First-principles data

* Sr2AgIn3 (Cm): r²SCAN unscreened Drude ħω_p 3.44 eV, lowest bare plasma energy over all polarisations 2.82 eV, lowest plasmon energy ħω_pl 10.91 eV, −ε′/ε″ (633 nm) 0.12, fraction of incident sunlight absorbed by an opaque specimen 42 %, visible light transmission (VLT) through a 10 nm film 23 %